Q: What does band alignment (HSE06, as a correction to r2SCAN+rVV10) give for a (10-10) slab of wurtzite aluminum phosphide [P6_3mc, no. 186] (against: water)?
A: The HSE06 driving force for photocatalytic H₂ evolution at pH 7 is 0.56 eV, the E(O₂/H₂O) − E_V (HSE06, pH 7) is 0.88 eV and the limiting overpotential available for splitting neutral water on the most stable crystal face at the HSE06 level is 0.56 eV.